crystal	symmetry	theory	result
MgCrTi(PO4)3	No. 161	r2SCAN+U	elastic tensor component C11 258 GPa; elastic tensor component C12 115 GPa; elastic tensor component C13 84.9 GPa; elastic tensor component C33 206 GPa; elastic tensor component C44 68.1 GPa; elastic tensor component C14 -2.2 GPa
HoIrSn	P-62m	r²SCAN	elastic tensor component C11 205 GPa; elastic tensor component C12 94.4 GPa; elastic tensor component C13 116 GPa; elastic tensor component C33 144 GPa; elastic tensor component C44 61.6 GPa
C28H22N2O18Sm2	P-1	r2SCAN+rVV10	elastic tensor component C11 58.4 GPa; elastic tensor component C12 27.4 GPa; elastic tensor component C13 24.8 GPa; elastic tensor component C22 44.7 GPa; elastic tensor component C23 22.7 GPa; elastic tensor component C33 75.6 GPa
RuRh5Al6	No. 71	r²SCAN	elastic tensor component C44 127 GPa; elastic tensor component C55 132 GPa; elastic tensor component C66 126 GPa
ordered Ba0.75Ca0.25Ag	No. 123	r²SCAN	elastic tensor component C11 42.8 GPa; elastic tensor component C12 19.7 GPa; elastic tensor component C13 19.0 GPa; elastic tensor component C33 50.4 GPa; elastic tensor component C44 11.8 GPa; elastic tensor component C66 15.9 GPa
RbCuO2	No. 63	r²SCAN	elastic tensor component C11 30.2 GPa; elastic tensor component C12 28.8 GPa; elastic tensor component C13 15.6 GPa; elastic tensor component C22 70.0 GPa; elastic tensor component C23 23.9 GPa; elastic tensor component C33 183 GPa
PtCrSnO6	No. 102	r²SCAN	elastic tensor component C11 286 GPa; elastic tensor component C12 216 GPa; elastic tensor component C13 169 GPa; elastic tensor component C33 487 GPa; elastic tensor component C44 93.5 GPa; elastic tensor component C66 217 GPa
Ba3SrSn4O12	No. 47	r²SCAN	elastic tensor component C11 290 GPa; elastic tensor component C12 93.3 GPa; elastic tensor component C13 93.5 GPa; elastic tensor component C22 297 GPa; elastic tensor component C23 93.6 GPa; elastic tensor component C33 296 GPa
K2Al2O3F2	No. 12	r²SCAN	elastic tensor component C11 129 GPa; elastic tensor component C12 12.5 GPa; elastic tensor component C13 21.0 GPa; elastic tensor component C22 92.0 GPa; elastic tensor component C23 32.6 GPa; elastic tensor component C33 66.8 GPa
Tl3PO4	P63	r²SCAN	elastic tensor component C11 21.1 GPa; elastic tensor component C12 4.0 GPa; elastic tensor component C13 12.4 GPa; elastic tensor component C33 39.2 GPa; elastic tensor component C44 16.4 GPa
Mo2Rh	I4/mmm	r²SCAN	elastic tensor component C11 568 GPa; elastic tensor component C12 89.0 GPa; elastic tensor component C13 183 GPa; elastic tensor component C33 473 GPa; elastic tensor component C44 75.4 GPa; elastic tensor component C66 10.8 GPa
La4RhInGe4	C2/m	r²SCAN	elastic tensor component C11 88.8 GPa; elastic tensor component C12 67.4 GPa; elastic tensor component C13 37.9 GPa; elastic tensor component C22 129 GPa; elastic tensor component C23 52.8 GPa; elastic tensor component C33 118 GPa
TiPd5	No. 65	r²SCAN	elastic tensor component C44 96.5 GPa; elastic tensor component C55 99.0 GPa; elastic tensor component C66 101 GPa
Zr4Zn2S	No. 12	r²SCAN	elastic tensor component C44 75.7 GPa; elastic tensor component C55 56.5 GPa; elastic tensor component C66 84.7 GPa; elastic tensor component C15 -4.6 GPa; elastic tensor component C25 6.6 GPa; elastic tensor component C35 -5.5 GPa
Ca3Au2Ge4	No. 12	r²SCAN	elastic tensor component C11 87.4 GPa; elastic tensor component C12 52.6 GPa; elastic tensor component C13 42.4 GPa; elastic tensor component C22 131 GPa; elastic tensor component C23 56.3 GPa; elastic tensor component C33 99.7 GPa
Sr2ScPd4Ge3	No. 115	r²SCAN	elastic tensor component C11 134 GPa; elastic tensor component C12 51.0 GPa; elastic tensor component C13 80.0 GPa; elastic tensor component C33 128 GPa; elastic tensor component C44 36.2 GPa; elastic tensor component C66 32.1 GPa